Computed values

Within DFT-r2SCAN, Pd$_7$InBi$_2$As$_2$ [C2/m, #12] is found to have a mean Bader basin volume (Pd) of 18.1 Å³, a mean Bader basin volume (In) of 15.0 Å³, a mean Bader basin volume (Bi) of 25.5 Å³ and a mean Bader basin volume (As) of 19.2 Å³.
Within r2SCAN+rVV10 with HSE06 band edges, cubic TbAs(100) on trigonal CaMg$_2$Bi$_2$(0001) (remark: this method failed a lab check: a barrier's change between two metals on one substrate; 4f levels left out) is found to have an electron barrier of 1.10 eV.
Within DFT-r2SCAN, Ca$_3$Ni$_4$Sn$_2$ [C2/m, #12] is found to have a bulk modulus of 71 GPa.
Ba$_2$Ca$_2$Au$_4$As$_3$P [Cm, #8] (at 2 GPa) was studied in DFT-r2SCAN, where its lowest optical phonon at the zone centre (negative if imaginary) equals 51.77 cm⁻¹.
Within r2SCAN+rVV10, BaAgBiTe3 [P21/m] is found to have a formation energy of -0.84 eV per atom.
Within r2SCAN+rVV10, Bi(0001) on HfN(110) (rock salt structure) is found to have a work of separation of 1.33 J/m², a work of adhesion (at most twice the metal's surface energy) of 0.62 J/m², a contact angle of 0 degrees and a spacing of 2.64 Å.
Within DFT-r2SCAN, PrBi$_2$O$_4$I [P4/mmm, #123] (at 300 K) is found to have a frequency below which heat is carried in 100 nm grains (50%) of 70 cm-1 and a frequency below which heat is carried in 100 nm grains (90%) of 281 cm-1.
Within the study of doping limits (r2SCAN+rVV10, against HSE06's band edges), Li$_2$In$_2$GeSe$_6$ [Cc, #9] is found to have a n-type doping limit below the conduction-band bottom of 0.20 eV.
Within r2SCAN+rVV10 and r2SCAN, La$_3$AuSiSe$_7$ [P6$_3$, #173] (remark: signs depend on the cell's orientation) is found to have a piezoelectric stress coefficient (e14) of -0.06 C/m², a piezoelectric stress coefficient (e15) of -0.23 C/m², a piezoelectric stress coefficient (e31) of -0.39 C/m² and a piezoelectric stress coefficient (e33) of 0.37 C/m².
In2Ga2PAs3 [R3m] (at 2 GPa) was studied in PET-OMAD-S (machine-learned potential), where its lowest optical phonon at the zone centre (negative if imaginary) equals 33.83 cm⁻¹.
Li$_2$NiSiO$_4$ [Pmn2$_1$, #31] was studied in HSE06, on the structure from r2SCAN+U, of the electrons alone, at long wavelengths, where its birefringence equals 0.086 and its refractive index equals 1.715.
Within DFT-r2SCAN, YNiSn [Pnma, #62] is found to have a field gradient Vzz (Y) of -1.59 ×10²¹ V/m², a field gradient's asymmetry (Y) of 0.96, a field gradient Vzz (Ni) of 2.17 ×10²¹ V/m², a field gradient's asymmetry (Ni) of 0.97, a quadrupole coupling size (Ni) of 8.49 MHz and a highest NQR line (Ni) of 4.86 MHz.